| Formula | Space group | Functional | Result |
|---|---|---|---|
| Li$_{3}$ZnSbO$_{5}$ | Cm, monoclinic | r2SCAN | unit-cell volume 192.0 Å³; number of atoms in the cell 20 |
| Mg2ZnHg7S6Se4 | C2 | r2SCAN | unit-cell volume 1042 Å³; number of formula units Z 2 |
| ScZrFe$_{3}$Ge | P6$_{3}$mc, hexagonal | r2SCAN | unit-cell volume 179.9 Å³; number of formula units Z 2 |
| Cs$_{2}$FeSe$_{2}$O$_{6}$ | R$\bar{3}$m, rhombohedral | B3LYP | unit-cell volume (hexagonal axes) 618.3 Å³; number of formula units Z 3; volume per atom 18.74 Å³ |
| Cs$_{2}$GeCl$_{6}$ | Fm$\bar{3}$m, cubic | r2SCAN+rVV10 | unit-cell volume 1045 Å³; number of formula units Z 4; volume per atom 29.02 Å³ |
| NiTi | I4/mmm, tetragonal | r2SCAN | unit-cell volume (32 atoms) 429.1 Å³ |
| SC16 GaAs | Pa-3 | CAM-B3LYP | unit-cell volume 339.1 Å³; number of formula units Z 8 |
| MgPb$_{2}$S$_{3}$ | Immm, orthorhombic | HSE06 | unit-cell volume 284.2 Å³; number of formula units Z 2 |
| AcN | Fm$\bar{3}$m, cubic | r2SCANh | unit-cell volume 169.0 Å³; number of atoms in the cell 8 |
| TaNbCo3Al3 | P4mm | PBEsol | unit-cell volume (8 atoms) 108.8 Å³ |
| YPt$_{5}$ | P6/mmm, hexagonal | RPBE | unit-cell volume 112.3 Å³; number of formula units Z 1 |
| In$_{4}$Ga$_{2}$Te$_{3}$Se$_{3}$ | P3m1, trigonal | r2SCAN+D3(BJ) | unit-cell volume 370.2 Å³; number of atoms in the cell 12 |
| Be$_{2}$Sn$_{2}$P$_{3}$Sb | C2, monoclinic | PBEsol | unit-cell volume 340.7 Å³; number of atoms in the cell 16 |
| Sc$_{3}$ZrSi$_{8}$ | Pmm2, orthorhombic | r2SCAN | unit-cell volume 201.6 Å³; number of atoms in the cell 12 |
| defect chalcopyrite CdGa2Te4 | I-4 | PBE | unit-cell volume 471.3 Å³; number of atoms in the cell 14 |
| HfZr$_{2}$TiN$_{4}$ | Cccm, orthorhombic | PET-MAD-S 1.6 (machine-learned potential) | unit-cell volume (32 atoms) 364.9 Å³ |